{"compound": "Ba2Cu2HfSe5", "space_group": "C2/m", "method": "DFT-HSE06", "theoretical smallest direct gap [eV]": 1.01, "bandgap calculated with spin–orbit coupling (SOC) [eV]": 0.68, "theoretical lowest direct bandgap including spin-orbit interaction [eV]": 0.96}
{"compound": "monoclinic Er₂Mo₃Si₄", "space_group": "P2₁/c, #14", "method": "DFT-r2SCAN", "number of 5d electrons per erbium atom in filled states": 2.4, "barycentre of the filled part of the Er 5d band referenced to the Fermi energy [eV]": -3.08, "number of 4d electrons per molybdenum atom in filled states": 5.4, "barycentre of the filled part of the Mo 4d band referenced to the Fermi energy [eV]": -2.65, "number of 3p electrons per silicon atom in filled states": 2.8, "barycentre of the filled part of the Si 3p band referenced to the Fermi energy [eV]": -3.65}
{"compound": "monoclinic C₂H₈I₂N₄S₂", "space_group": "C2/c, #15", "method": "r2SCAN+rVV10", "C46 [GPa]": 1.7}
{"compound": "triclinic Mn₂OF₂", "space_group": "P1, #1", "method": "DFT-HSE06", "theoretical smallest direct gap [eV]": 2.78}